Simulation summary

According to r2SCAN + spin-orbit coupling, Zr3Co2Zn [P4/mmm] has a m_orb(Co) for M ∥ c of 0.053 Bohr magnetons and an orbital moment μ_L of Co for spins parallel to the a axis of 0.053 Bohr magnetons.

At the r2SCAN + spin-orbit coupling level, VFeIrGa [F-43m] shows an orbital moment μ_L of Ir for spins parallel to the a axis of 0.005 Bohr magnetons.

At the r2SCAN + spin-orbit coupling level, Nb5Mo4Co [P4/mmm] shows a m_orb(Co) for M ∥ c of 0.066 Bohr magnetons and an orbital moment μ_L of Co for spins parallel to the a axis of 0.065 Bohr magnetons.

According to r2SCAN + spin-orbit coupling, Fe4PtAl5 intermetallic [No. 123] has a m_orb(Pt) for M ∥ c of 0.010 Bohr magnetons and an orbital moment μ_L of Pt for spins parallel to the a axis of 0.031 Bohr magnetons.

According to r2SCAN + spin-orbit coupling, calcium chromium oxide (Ca2Cr2O7) [No. 12] has an orbital moment μ_L of Cr for b-axis magnetisation of -0.022 Bohr magnetons and a m_orb(Cr) for M ∥ [0.34 0 1] of -0.022 Bohr magnetons.

At the r2SCAN + spin-orbit coupling level, CoPt2Cu [R-3m] shows a m_orb(Co) for M ∥ c of 0.109 Bohr magnetons and a m_orb(Cu) for M ∥ c of 0.004 Bohr magnetons.

At the r2SCAN + spin-orbit coupling level, lanthanum magnesium manganese silicide (LaMgMnSi2) [No. 119] shows a m_orb(La) for M ∥ c of -0.001 Bohr magnetons.

At the r2SCAN + spin-orbit coupling level, Mn2RuTe6 [P-31m] shows a Mn orbital magnetic moment (spin quantization axis along [1 −1 0]) of 0.047 Bohr magnetons.

At the r2SCAN + spin-orbit coupling level, TiVCo2 intermetallic [No. 123] shows a m_orb(Ti) for M ∥ c of -0.010 Bohr magnetons, a m_orb(Co) for M ∥ c of 0.040 Bohr magnetons, an orbital moment μ_L of V for spins parallel to the a axis of -0.001 Bohr magnetons and an orbital moment μ_L of Co for spins parallel to the a axis of 0.040 Bohr magnetons.

According to r2SCAN + spin-orbit coupling, ZrNi5 intermetallic [No. 65] has a m_orb(Zr) for M ∥ c of -0.003 Bohr magnetons and an orbital moment μ_L of Zr for spins parallel to the a axis of -0.002 Bohr magnetons.

At the r2SCAN + spin-orbit coupling level, cobalt chromium sulfide (CoCrS3) [No. 11] shows an orbital moment μ_L of Co for b-axis magnetisation of 0.005 Bohr magnetons.

At the r2SCAN + spin-orbit coupling level, TaNiRhGa [I-4m2] shows a m_orb(Ni) for M ∥ c of 0.065 Bohr magnetons, a m_orb(Rh) for M ∥ c of 0.019 Bohr magnetons, an orbital moment μ_L of Ta for spins parallel to the a axis of -0.011 Bohr magnetons and an orbital moment μ_L of Ni for spins parallel to the a axis of 0.047 Bohr magnetons.

According to r2SCAN + spin-orbit coupling, VCoNi2 intermetallic [No. 119] has a m_orb(V) for M ∥ c of -0.005 Bohr magnetons, a m_orb(Co) for M ∥ c of 0.057 Bohr magnetons, an orbital moment μ_L of V for spins parallel to the a axis of -0.008 Bohr magnetons and an orbital moment μ_L of Co for spins parallel to the a axis of 0.050 Bohr magnetons.

At the r2SCAN + spin-orbit coupling level, La3Co2Ga2 intermetallic [No. 71] shows a m_orb(Co) for M ∥ [1 0 0.10] of 0.073 Bohr magnetons.

According to r2SCAN + spin-orbit coupling, Zr2MnRu intermetallic [No. 225] has an orbital moment μ_L of Zr for spins parallel to the a axis of -0.014 Bohr magnetons, an orbital moment μ_L of Mn for spins parallel to the a axis of 0.005 Bohr magnetons and an orbital moment μ_L of Ru for spins parallel to the a axis of 0.018 Bohr magnetons.

At the r2SCAN + spin-orbit coupling level, zinc chromium oxide (Zn2Cr3O8) [No. 186] shows a m_orb(Cr) for M ∥ c of -0.024 Bohr magnetons and an orbital moment μ_L of Cr for spins parallel to the a axis of -0.028 Bohr magnetons.